DFT results

Formula  Symmetry  Functional  Magnetic moment per formula unit [μB]
Cu$_{2}$Se$_{3}$  Cmc2$_{1}$  HSE06+D3  0.00
TiTcO4  P-421m  r2SCAN+U  0.00
GeLi  I4mm  r²SCAN  0.00
IrMnZn$_{4}$  C2/m  GGA-PBEsol  0.00